Computed values

CeCoOSe2 (C2/m) by r2SCAN meta-GGA → largest spin magnetic moment in an atom-centered sphere 2.33 μ_B
hexagonal Ni₄PtTi (No. 191) by r2SCAN meta-GGA → largest spin magnetic moment in an atom-centered sphere 0.50 μ_B
cubic FeIr (No. 221) by r2SCAN meta-GGA → largest spin magnetic moment in an atom-centered sphere 3.35 μ_B
Hf4VZn3 (P4/mmm) by r2SCAN meta-GGA → largest spin magnetic moment in an atom-centered sphere 2.21 μ_B